Calculated properties

| Crystal | Symmetry | Case | Theory | Remark | Result |
|---|---|---|---|---|---|
| Ag2CdSe2SiTe2 | C2, no. 5 | - | r²SCAN | - | volume 28 Å3/atom |
| tin selenide SnSe3 | P21/m, no. 11 | - | r2SCAN+rVV10 | - | stiffness coefficient c11 58.5 GPa; stiffness coefficient c12 5.1 GPa; stiffness coefficient c13 -3.2 GPa; stiffness coefficient c22 56.7 GPa; stiffness coefficient c23 21.9 GPa; stiffness coefficient c33 35.0 GPa |
| yttrium manganese carbide Y12Mn5C15 | P-62m, no. 189 | - | r²SCAN | - | net magnetization 0.059 T; spin polarisation P(EF) -31 % |
| (001) La5NO2S4 surface | C2/m, no. 12 | outermost layer half a layer of S, subsurface LaS, from the bulk band edges | HSE | - | surface electron affinity χ 3.3 eV |
| strontium copper silicide Sr3Cu3Si | C2/m, no. 12 | - | r²SCAN | - | NN Cu–Si separation 2.40 angstrom; smallest copper–copper separation d_min 2.51 angstrom; NN Sr–Cu separation 2.99 angstrom |
| a-Si4N2O5 | - | Co replacing Si (CoSi) | HSE | this method failed its lab check in oxides; a learned potential made the glass; HSE06 spreads holes too much in silica | standard deviation over sites of the 0/-1 transition level above the valence band edge 0.45 eV; standard deviation over sites of the -1/-2 transition level above the valence band edge 0.46 eV |
| rutile GeO2 | P42/mnm, no. 136 | Ge vacancy (VGe) | r2SCAN with HSE06 band edges | - | (+/0) CTL above the VBM 1.13 eV; (+/0) CTL below the CBM 2.61 eV |
| Rb2U2O7 | P21/c | - | r2SCAN+SOC | - | electrical conductivity per relaxation time σ/τ of the undoped material in its most conductive direction at 900 K 0.00060 ×10¹⁸ per Ω m s; undoped electrical conductivity over relaxation time along the second principal axis at 900 K 0.00052 ×10¹⁸ per Ω m s; lowest principal conductivity over scattering time at 900 K without doping 0.00014 ×10¹⁸ per Ω m s |